First-principles data

[r2SCAN+U] ganomalite (MnPb9Ca5Si9O33): rms displacement at 298 K (Si, c) = 0.076 Å, rms displacement at 298 K (Si, perpendicular to c) = 0.088 Å, rms displacement at 298 K (O, c) = 0.107 Å, rms displacement at 298 K (O, perpendicular to c) = 0.133 Å
[r2SCAN meta-GGA] Sr3VN3 (space group Cmcm): rms displacement at 298 K (Sr, a) = 0.096 Å, rms displacement at 298 K (Sr, b) = 0.091 Å, rms displacement at 298 K (Sr, c) = 0.084 Å, rms displacement at 298 K (V, a) = 0.079 Å, rms displacement at 298 K (V, b) = 0.069 Å, rms displacement at 298 K (V, c) = 0.069 Å
[r2SCAN+rVV10] beta-SeO2 (space group Pmc21, No. 26): rms displacement at 298 K (Se, a) = 0.105 Å, rms displacement at 298 K (Se, b) = 0.107 Å, rms displacement at 298 K (Se, c) = 0.109 Å, rms displacement at 298 K (O, a) = 0.128 Å, rms displacement at 298 K (O, b) = 0.133 Å, rms displacement at 298 K (O, c) = 0.137 Å
[r2SCAN+rVV10] SnMnTl2Te4 (space group I-42m, No. 121): rms displacement at 298 K (Te, c) = 0.135 Å, rms displacement at 298 K (Te, perpendicular to c) = 0.134 Å
[r2SCAN meta-GGA] KAlC2O6 (space group R-3, No. 148): rms displacement at 298 K (O, c) = 0.116 Å, rms displacement at 298 K (O, perpendicular to c) = 0.080 Å
[r2SCAN+rVV10] AlGaCu2Te4 (space group I-42m, No. 121): rms displacement at 298 K (Te, c) = 0.098 Å, rms displacement at 298 K (Te, perpendicular to c) = 0.102 Å
[r2SCAN meta-GGA] β-Sr2SiO4 (space group P21/c): rms displacement at 298 K (Sr, a) = 0.092 Å, rms displacement at 298 K (Sr, b) = 0.074 Å, rms displacement at 298 K (Sr, c) = 0.089 Å, rms displacement at 298 K (Si, a) = 0.070 Å, rms displacement at 298 K (Si, b) = 0.065 Å, rms displacement at 298 K (Si, c) = 0.070 Å
[r2SCAN meta-GGA] RhYB4 (space group Pbam, No. 55): rms displacement at 298 K (B, a) = 0.061 Å, rms displacement at 298 K (B, b) = 0.062 Å, rms displacement at 298 K (B, c) = 0.069 Å
[r2SCAN+rVV10] Cu(IO3)2·2H2O (space group P21/c, No. 14): rms displacement at 298 K (Cu, a) = 0.102 Å, rms displacement at 298 K (Cu, b) = 0.110 Å, rms displacement at 298 K (Cu, c) = 0.106 Å, rms displacement at 298 K (H, a) = 0.164 Å, rms displacement at 298 K (H, b) = 0.160 Å, rms displacement at 298 K (H, c) = 0.169 Å
[r2SCAN+rVV10] ScTlTe2 (space group R-3m, No. 166): rms displacement at 298 K (Tl, c) = 0.143 Å, rms displacement at 298 K (Tl, perpendicular to c) = 0.154 Å, rms displacement at 298 K (Sc, c) = 0.114 Å, rms displacement at 298 K (Sc, perpendicular to c) = 0.099 Å, rms displacement at 298 K (Te, c) = 0.107 Å, rms displacement at 298 K (Te, perpendicular to c) = 0.098 Å
[r2SCAN meta-GGA] Sn2HfBa3O9 (space group P-3m1, No. 164): rms displacement at 298 K (O, c) = 0.087 Å, rms displacement at 298 K (O, perpendicular to c) = 0.087 Å
[r2SCAN meta-GGA] In2BaF8 (space group C2/m, No. 12): rms displacement at 298 K (Ba, a) = 0.090 Å, rms displacement at 298 K (Ba, b) = 0.082 Å, rms displacement at 298 K (Ba, c) = 0.083 Å, rms displacement at 298 K (In, a) = 0.070 Å, rms displacement at 298 K (In, b) = 0.075 Å, rms displacement at 298 K (In, c) = 0.070 Å